HSE06 gives a nearest-neighbor Ca_Al–C_N pair in 2H-aluminium nitride (remark: C_N–Ca_Al(+4) may not be converged) a metastable (+3/+4) level relative to the valence band maximum of 1.13 eV and a metastable (+3/+4) level's depth below the conduction band minimum of 4.47 eV.